According to SevenNet-l3i5 (machine-learned potential), Hf5MoCo4 in P4/mmm (remark: without LO-TO splitting) has a highest zone-center phonon of 171 cm⁻¹.
According to DFT-PBEsol, ordered Sn$_{1.5}$Si$_{1.5}$Pb in Amm2, No. 38 (remark: without LO-TO splitting) has a highest zone-center phonon of 384 cm⁻¹.